DFT results

At the r2SCAN level, C3 Lu2 N6 (space group R32) shows an effective mass of electrons of 1.90 m_0.
According to r2SCAN shifted to the HSE06 gap, BaNb2O6 (space group C2/m) has a b-axis refractive index at 589 nm of 1.97, a refractive index n for 589 nm light polarised at 13° to the c axis of 1.99 and a n (λ = 589 nm, E at 35° to a) of 2.10.